{"formula": "Zr3Pd2In3", "sg": "P-62m", "xc": "DFT-r2SCAN", "volume of the conventional unit cell [Å³]": 163.8, "number of formula units Z": 1, "volume per atom [Å³]": 20.47}
{"formula": "MgCNi₃", "sg": "Pm3̄m", "xc": "DFT-PBE", "volume of the conventional unit cell [Å³]": 55.73, "number of formula units Z": 1}
{"formula": "CuAu-ordered copper gallium diselenide", "xc": "B3PW91", "volume of the conventional unit cell (4 atoms) [Å³]": 89.04}
{"formula": "BiTa2S7", "sg": "P21/m", "xc": "r2SCAN+rVV10", "volume of the conventional unit cell [Å³]": 444.8, "number of atoms in the cell": 20}
{"formula": "calcium titanate", "sg": "R3̄", "xc": "r2SCAN+rVV10", "volume of the conventional unit cell (hexagonal axes) [Å³]": 360.0, "number of atoms in the cell": 30}
{"formula": "MoWIrNi", "sg": "Fmmm", "xc": "r2SCAN+rVV10", "volume of the conventional unit cell (32 atoms) [Å³]": 444.1}
{"formula": "Ga₄As₃Sb", "sg": "I4̄2m", "xc": "DFT-HSE06", "volume of the conventional unit cell [Å³]": 389.6, "number of formula units Z": 2, "volume per atom [Å³]": 24.35}
{"formula": "In₂GaAlAs₄", "sg": "Pm", "xc": "SevenNet-l3i5 (machine-learned potential)", "volume of the conventional unit cell [Å³]": 213.2, "number of formula units Z": 1}
{"formula": "GaAlAs₂", "sg": "R3m", "xc": "DFT-PBEsol", "volume of the conventional unit cell (hexagonal axes, 24 atoms) [Å³]": 547.4}
{"formula": "Heusler Pd₂TiIn", "xc": "DFT-PBEsol", "volume of the conventional unit cell (Z = 4) [Å³]": 257.3, "volume per atom [Å³]": 16.08}
{"formula": "VWS₂Te₂", "sg": "P3m1", "xc": "r2SCAN+rVV10", "volume of the conventional unit cell (6 atoms) [Å³]": 129.9}
{"formula": "YHfIr₂", "sg": "Immm", "xc": "SG4", "volume of the conventional unit cell [Å³]": 144.6, "number of formula units Z": 2}